Simulation summary

crystal  space group  theory  remark  result
Pd2BiTe3  P-3m1  PET-OMat-S (machine-learned potential)  -  unit cell volume 314.7 Å³; number of formula units Z 2; volume per atom 26.23 Å³
B1 LaN  -  r2SCAN+rVV10  -  unit cell volume (8 atoms) 147.8 Å³
WIr2In  P4/mmm  PET-MAD-S 1.6 (machine-learned potential)  -  unit cell volume 63.88 Å³; number of atoms in the cell 4; volume per atom 15.97 Å³
SrRh4As2  P42/mnm  r2SCAN meta-GGA  -  unit cell volume 234.5 Å³; number of atoms in the cell 14; volume per atom 16.75 Å³
TiTaSi4  F222  r2SCAN meta-GGA  -  unit cell volume 341.2 Å³; number of formula units Z 4; volume per atom 14.22 Å³
ZrSnSSe3  P3m1  rev-vdW-DF2  -  unit cell volume (Z = 1) 150.8 Å³
TaOsAgO6  P312  PET-OMat-S (machine-learned potential)  -  unit cell volume 119.1 Å³; number of atoms in the cell 9; volume per atom 13.24 Å³
ReWS4  P-6m2  PBE+D3(BJ)  -  unit cell volume 102.9 Å³; number of formula units Z 1; volume per atom 17.16 Å³
AlTaO4  P-421m  r2SCAN meta-GGA  -  unit cell volume 247.2 Å³; number of formula units Z 4
IrSbP  P21/c  r2SCAN meta-GGA  -  unit cell volume (12 atoms) 223.9 Å³; volume per atom 18.66 Å³
Ta2WTi2C5  P3m1  DFT (PBEsol)  -  unit cell volume 107.8 Å³; number of atoms in the cell 10
Au2CaSiSe2Te2  C2  r2SCAN meta-GGA  doubtful: the cell's symmetry or starting geometry may have kept it from a lower structure  unit cell volume (16 atoms) 430.2 Å³; volume per atom 26.89 Å³